compound; space group; case; method; remark; top optical phonon [cm⁻¹]
Co2Pd2Si; Cmmm; -; PET-OMat-S (machine-learned potential); without LO-TO splitting; 335
MgMn2O8; P-3m1; -; rVV10; without LO-TO splitting; 981
ordered In1.5Al0.5Se3; R3; (0001) biaxial strain, ε = +1.5%; r2SCAN; without LO-TO splitting; 243
Hf2Sn; P63/mmc; -; SevenNet-0 (machine-learned potential); without LO-TO splitting; 148
C14H30Cl2N4O8; P1; at 3 GPa; rVV10; without LO-TO splitting; 3382
LaBN2; R-3m; -; PBEsol; without LO-TO splitting; 1682
Ta4CrMo; Amm2; -; MACE-MPA-0 (machine-learned potential); without LO-TO splitting; 238
TlGaSSe; P63mc; -; HSE06+D3(BJ); without LO-TO splitting; 309